Sr2ScHfO6 [C2/m] / r²SCAN / cell volume 274.2 Å³ / number of formula units Z 2
AgCuSc2Te4 [R3m] / HSE06 / unit cell volume (hexagonal axes, Z = 3) 665.8 Å³